{"compound": "LiMnO(AsO4)", "space_group": "P-1", "method": "r2SCAN+U", "lithium phonon band centre [cm-1]": 314, "manganese phonon band centre [cm-1]": 339, "arsenic phonon band centre [cm-1]": 327, "oxygen phonon band centre [cm-1]": 480}
{"compound": "CrNbO4", "space_group": "I41md", "system": "at 600 K", "method": "r2SCAN+U", "cutoff frequency for 50% of the phonon heat transport [cm-1]": 92, "cutoff frequency for 90% of the phonon heat transport [cm-1]": 282}
{"compound": "lanthanum magnesium germanide (LaMgGe)", "space_group": "P4/nmm, no. 129", "method": "r2SCAN", "orbital-resolved DOS at E_F for La 5d (eV⁻¹ per La atom)": 0.61, "orbital-resolved DOS at E_F for La 4f (eV⁻¹ per La atom)": 0.050, "orbital-resolved DOS at E_F for Ge 4s (eV⁻¹ per Ge atom)": 0.021, "orbital-resolved DOS at E_F for Ge 4p (eV⁻¹ per Ge atom)": 0.043}
{"compound": "intermetallic PtIn5", "space_group": "P2_1/m, no. 11", "method": "r2SCAN", "orbital-resolved DOS at E_F for Pt 5d (eV⁻¹ per Pt atom)": 0.20, "orbital-resolved DOS at E_F for In 5s (eV⁻¹ per In atom)": 0.11, "orbital-resolved DOS at E_F for In 5p (eV⁻¹ per In atom)": 0.29}